Simulation summary

- Lu$_{8}$Ca$_{3}$SrO$_{16}$ (Pm, monoclinic): r2SCAN+U, at the ground state's structure estimated depth of Ce³⁺'s 5d level below the conduction band 0.74 eV